Computed values

Pb3 Se4 Sn1 (P4/mmm) / r2SCAN+rVV10 / E_above_hull: 15 meV/atom / atomisation energy per atom: 3.55 eV per atom / DOS at E<sub>F</sub>: 0.004 per eV per atom / γ<sub>band</sub>: 0.064 mJ/(mol K²) / density: 7.71 g/cc / formation energy per atom including spin-orbit coupling: -0.528 eV per atom
VAl12 (Im-3) / PBEsol+DMFT / Sommerfeld coefficient γ: 25.38 mJ/(mol K²)